When olivine FeLiAsO4 in Pnma is calculated with Boltzmann equation in r2SCAN+U, the mean width of the phonons, as a share of their frequency, at 300 K by the Boltzmann equation in r2SCAN+U is 8.71 %.